| formula | space group | system | method | remark | zero phonon line (electron capture at charge -2) [eV] |
|---|---|---|---|---|---|
| delafossite CuInO2 | R-3m | In vacancy | r2SCAN with HSE06 band edges | further charges may be stable | 0.39 |